First-principles data

VRh$_2$Be (311) in Fm$\bar{3}$m
functional: r2SCAN
surface energy per unit area: 2.37 J/m^2

Sc$_2$Ti$_2$MoIn (001) in P4/mmm
functional: PBEsol
surface energy per unit area: 1.36 J/m^2

CuAuBe$_2$ (210) in Fm$\bar{3}$m
functional: r2SCAN
surface energy per unit area: 1.64 J/m^2

Nb in Im-3m, (211) surface, ending in half a plane of Nb over Nb
functional: r2SCAN
surface energy per unit area: 2.44 J/m^2
lab value: Nb (Im-3m): mean surface energy = 2.1 J/m² (high temperature, printed temperature unit doubtful)

MgO (11$\bar{2}$0) in P6$_3$mc, 8.1 Å thick layer
functional: SevenNet-l3i5 (machine-learned potential)
surface energy per unit area: 1.28 J/m^2
lab value: MgO (Fm-3m): mean surface energy = 1 J/m² (298 K, in vacuum or inert gas)

RhPt8Al2 in C2/m, (100) surface, 13.3 Å film
functional: r2SCAN
surface energy per unit area: 2.01 J/m^2

La$_3$HfBi$_5$ (0001) in P6$_3$/mcm, terminated by a half layer of HfBi$_2$ over La$_3$Bi$_3$
functional: r2SCAN+rVV10
surface energy per unit area: 1.02 J/m^2

ferroelectric orthorhombic ZrO$_2$ (110), 3.6 Å thick layer
functional: r2SCAN
surface energy per unit area: 1.21 J/m^2
lab value: ZrO2 (monoclinic, P21/c): mean surface energy = 3.4 J/m² (surface enthalpy, anhydrous surface, averaged over facets, calorimetry on nanoparticles)